Calculated properties

| Formula | Space group | System | Theory | Result |
|---|---|---|---|---|
| CaLa6Y5 | C2/m | - | DFT-r2SCAN | mean Bader charge (Ca) 1.07 e; mean Bader charge (La) -0.17 e; mean Bader charge (Y) -0.01 e |
| SrAg2NiCl8 | #10 | - | r2SCAN+U+rVV10 | nearest neighbours (Ni–Cl) 2.37 Å; nearest neighbours (Ag–Cl) 2.56 Å; nearest neighbours (Sr–Cl) 2.81 Å |
| Zr5Sn4 | #193 | O_{i} defect | DFT-r2SCAN | binding energy of one added O atom 2.94 eV; volume that one added O atom takes up 12.3 Å³; change of the cell's net moment with one O atom added 0.00 μB |
| LiHgBi | #216 | - | r2SCAN+rVV10 | bulk modulus 38 GPa |
| NbMnNiIr | #47 | - | DFT-r2SCAN | unscreened plasma energy of free electrons 4.65 eV; least unscreened plasma energy over polarisations 4.04 eV; lowest plasmon 15.09 eV; sunlight absorbed by an opaque piece 39 %; daylight through a 10 nm film 10 %; width of hyperbolic range 0.00 eV |
| silver diphosphide | #14 | - | HSE06 + spin-orbit coupling | undoped Seebeck coefficient (600 K) 74 μV/K; undoped Seebeck coefficient (900 K) 86 μV/K |
| MgZrIr4Zn2 | #123 | - | DFT-r2SCAN | absorption of a small sphere in water (400 to 700 nm) 13 μm²/μm³; absorption of a small sphere in water (700 to 1350 nm) 7.1 μm²/μm³ |
| LaAuO3 | #57 | - | DFT-r2SCAN | energy above hull 0.0 meV/atom; cohesive energy 5.27 eV/atom; density 8.43 g/cm³; formation energy with spin-orbit coupling -2.110 eV/atom |